DFT results

Y2NiRuGa4 in Amm2 by r2SCAN meta-GGA -> nickel electric field gradient (V_zz) 2.85 ×10²¹ V/m², η_Q(Ni) 0.79, abs(C_Q) for Ni 11.2 MHz, highest ν_NQR(Ni) 6.13 MHz, ruthenium electric field gradient (V_zz) 2.76 ×10²¹ V/m², η_Q(Ru) 0.70
PdLa3Ge3 in Imm2 by r2SCAN meta-GGA -> palladium electric field gradient (V_zz) 18.7 ×10²¹ V/m², η_Q(Pd) 0.14, abs(C_Q) for Pd 298 MHz, highest ν_NQR(Pd) 89.0 MHz
HfAu2Br6 in C2/c by r2SCAN+rVV10 -> hafnium electric field gradient (V_zz) -6.89 ×10²¹ V/m², abs(C_Q) for Hf 561 MHz, highest ν_NQR(Hf) 120 MHz
Al5IrMg in P4/mmm by r2SCAN meta-GGA -> magnesium electric field gradient (V_zz) 0.20 ×10²¹ V/m², η_Q(Mg) 0.00, abs(C_Q) for Mg 0.962 MHz, highest ν_NQR(Mg) 0.289 MHz
CuSbOSe in Aem2 by r2SCAN meta-GGA -> copper electric field gradient (V_zz) -2.91 ×10²¹ V/m², η_Q(Cu) 0.89, abs(C_Q) for Cu 15.5 MHz, highest ν_NQR(Cu) 8.70 MHz, antimony electric field gradient (V_zz) -20.8 ×10²¹ V/m², η_Q(Sb) 0.23
C5H3AgN6 in P21/c by r2SCAN+rVV10 -> silver electric field gradient (V_zz) 12.2 ×10²¹ V/m², η_Q(Ag) 0.59
RhNiBa2 in R3m by r2SCAN+rVV10 -> nickel electric field gradient (V_zz) -4.42 ×10²¹ V/m², η_Q(Ni) 0.00, abs(C_Q) for Ni 17.3 MHz, highest ν_NQR(Ni) 8.66 MHz, rhodium electric field gradient (V_zz) 0.78 ×10²¹ V/m², η_Q(Rh) 0.00
PdNiAs in P-62m by r2SCAN meta-GGA -> nickel electric field gradient (V_zz) -1.30 ×10²¹ V/m², η_Q(Ni) 0.46, abs(C_Q) for Ni 5.09 MHz, highest ν_NQR(Ni) 2.63 MHz
PdCo4Se8 in F-43m by r2SCAN meta-GGA -> cobalt electric field gradient (V_zz) -0.57 ×10²¹ V/m², η_Q(Co) 0.00, abs(C_Q) for Co 5.74 MHz, highest ν_NQR(Co) 1.23 MHz, palladium electric field gradient (V_zz) 0.00 ×10²¹ V/m²
LaRu2RhB2 in Cmmm by r2SCAN meta-GGA -> lanthanum electric field gradient (V_zz) 38.5 ×10²¹ V/m², η_Q(La) 0.20, abs(C_Q) for La 192 MHz, highest ν_NQR(La) 40.9 MHz, ruthenium electric field gradient (V_zz) 6.84 ×10²¹ V/m², η_Q(Ru) 0.45
YTbK2Te4 in P2/m by r2SCAN+rVV10 -> yttrium electric field gradient (V_zz) 0.039 ×10²¹ V/m², η_Q(Y) 0.34
InAg2F5 in Pnma by r2SCAN meta-GGA -> silver electric field gradient (V_zz) -3.28 ×10²¹ V/m², η_Q(Ag) 0.76, indium electric field gradient (V_zz) -5.36 ×10²¹ V/m², η_Q(In) 0.11, abs(C_Q) for In 100 MHz, highest ν_NQR(In) 16.7 MHz
Ni8Ge2As in Immm by r2SCAN meta-GGA -> germanium electric field gradient (V_zz) 0.20 ×10²¹ V/m², η_Q(Ge) 0.34, abs(C_Q) for Ge 0.963 MHz, highest ν_NQR(Ge) 0.159 MHz, arsenic electric field gradient (V_zz) -3.73 ×10²¹ V/m², η_Q(As) 0.15
BeAcH5 in R-3c by r2SCAN meta-GGA -> actinium electric field gradient (V_zz) -0.95 ×10²¹ V/m², η_Q(Ac) 0.00, beryllium electric field gradient (V_zz) 0.42 ×10²¹ V/m², η_Q(Be) 0.00, abs(C_Q) for Be 0.533 MHz, highest ν_NQR(Be) 0.267 MHz
Sr2GeO4 in P21/c by r2SCAN meta-GGA -> germanium electric field gradient (V_zz) 3.64 ×10²¹ V/m², η_Q(Ge) 0.60, abs(C_Q) for Ge 17.3 MHz, highest ν_NQR(Ge) 2.79 MHz
LiNa4Cl5 in C2/m by r2SCAN meta-GGA -> lithium electric field gradient (V_zz) -0.018 ×10²¹ V/m², η_Q(Li) 0.53, abs(C_Q) for Li 0.018 MHz, highest ν_NQR(Li) 0.009 MHz
BePbF4 in I41/amd by r2SCAN meta-GGA -> fluorine electric field gradient (V_zz) 6.69 ×10²¹ V/m², η_Q(F) 0.50
TaRh6In5 in Cmmm by r2SCAN meta-GGA -> tantalum electric field gradient (V_zz) -3.62 ×10²¹ V/m², η_Q(Ta) 0.65, abs(C_Q) for Ta 278 MHz, highest ν_NQR(Ta) 56.9 MHz
MnRh5B2 in Immm by r2SCAN meta-GGA -> manganese electric field gradient (V_zz) 1.53 ×10²¹ V/m², η_Q(Mn) 0.59, abs(C_Q) for Mn 12.2 MHz, highest ν_NQR(Mn) 3.46 MHz, boron electric field gradient (V_zz) -0.41 ×10²¹ V/m², η_Q(B) 0.22
Zr2Y2N3 in C2/m by r2SCAN meta-GGA -> yttrium electric field gradient (V_zz) -1.20 ×10²¹ V/m², η_Q(Y) 0.35, zirconium electric field gradient (V_zz) -8.01 ×10²¹ V/m², η_Q(Zr) 0.42, abs(C_Q) for Zr 34.1 MHz, highest ν_NQR(Zr) 9.90 MHz
NbTaO2N2 in C2/m by r2SCAN meta-GGA -> tantalum electric field gradient (V_zz) -8.90 ×10²¹ V/m², η_Q(Ta) 0.68, abs(C_Q) for Ta 682 MHz, highest ν_NQR(Ta) 139 MHz, niobium electric field gradient (V_zz) 6.40 ×10²¹ V/m², η_Q(Nb) 0.26
BiSn2Mg in P21/m by r2SCAN+rVV10 -> magnesium electric field gradient (V_zz) -0.53 ×10²¹ V/m², η_Q(Mg) 0.84, abs(C_Q) for Mg 2.54 MHz, highest ν_NQR(Mg) 0.688 MHz, bismuth electric field gradient (V_zz) 55.3 ×10²¹ V/m², η_Q(Bi) 0.55
PbRaBr4 in P4/mmm by r2SCAN+rVV10 -> radium electric field gradient (V_zz) -6.96 ×10²¹ V/m², η_Q(Ra) 0.00, lead electric field gradient (V_zz) 1.24 ×10²¹ V/m², η_Q(Pb) 0.00, bromine electric field gradient (V_zz) 8.18 ×10²¹ V/m², η_Q(Br) 0.94
C3H6BiI2NS2 in C2/c by r2SCAN+rVV10 -> nitrogen electric field gradient (V_zz) -6.63 ×10²¹ V/m², η_Q(N) 0.08, abs(C_Q) for N 3.28 MHz, highest ν_NQR(N) 2.53 MHz, bismuth electric field gradient (V_zz) -22.3 ×10²¹ V/m², η_Q(Bi) 0.34
C13H13O5PW in P-1 by r2SCAN+rVV10 -> tungsten electric field gradient (V_zz) 14.6 ×10²¹ V/m², η_Q(W) 0.21, phosphorus electric field gradient (V_zz) 6.01 ×10²¹ V/m², η_Q(P) 0.54
K2PtI6O18 in R-3 by r2SCAN meta-GGA -> potassium electric field gradient (V_zz) 1.59 ×10²¹ V/m², η_Q(K) 0.00, abs(C_Q) for K 2.32 MHz, highest ν_NQR(K) 1.16 MHz, iodine electric field gradient (V_zz) -55.5 ×10²¹ V/m², η_Q(I) 0.33
NpNa2Rb3O6 in C2/m by r2SCAN meta-GGA -> sodium electric field gradient (V_zz) 1.05 ×10²¹ V/m², η_Q(Na) 0.36, abs(C_Q) for Na 2.64 MHz, highest ν_NQR(Na) 1.35 MHz, neptunium electric field gradient (V_zz) 2.92 ×10²¹ V/m², η_Q(Np) 0.35
AgLiKPS4 in I-4 by r2SCAN meta-GGA -> potassium electric field gradient (V_zz) 0.30 ×10²¹ V/m², η_Q(K) 0.00, abs(C_Q) for K 0.436 MHz, highest ν_NQR(K) 0.218 MHz, lithium electric field gradient (V_zz) 0.118 ×10²¹ V/m², η_Q(Li) 0.00
C16H18N4S2 in P21/c by r2SCAN+rVV10 -> sulfur electric field gradient (V_zz) -19.9 ×10²¹ V/m², η_Q(S) 0.80, abs(C_Q) for S 33.4 MHz, highest ν_NQR(S) 18.4 MHz
RuNbBaAs2 in I-4m2 by r2SCAN meta-GGA -> barium electric field gradient (V_zz) -9.44 ×10²¹ V/m², η_Q(Ba) 0.00, abs(C_Q) for Ba 53.9 MHz, highest ν_NQR(Ba) 26.9 MHz, niobium electric field gradient (V_zz) 7.93 ×10²¹ V/m², η_Q(Nb) 0.00
Ni3Mo2Si in P63/mmc by r2SCAN meta-GGA -> molybdenum electric field gradient (V_zz) -6.43 ×10²¹ V/m², η_Q(Mo) 0.00, abs(C_Q) for Mo 3.42 MHz, highest ν_NQR(Mo) 1.03 MHz, nickel electric field gradient (V_zz) 1.38 ×10²¹ V/m², η_Q(Ni) 0.62
Ti3NiCu2S8 in R-3m by r2SCAN meta-GGA -> copper electric field gradient (V_zz) 1.43 ×10²¹ V/m², η_Q(Cu) 0.00, abs(C_Q) for Cu 7.60 MHz, highest ν_NQR(Cu) 3.80 MHz, nickel electric field gradient (V_zz) 0.67 ×10²¹ V/m², η_Q(Ni) 0.00